According to r²SCAN, Ni2 Si1 Ta3 (Fd-3m) has an incompressibility of 220 GPa.
At the r²SCAN level, SrHg3Ga (I4mm) (remark: without LO-TO splitting) shows a highest optical phonon frequency at Γ of 172 cm-1.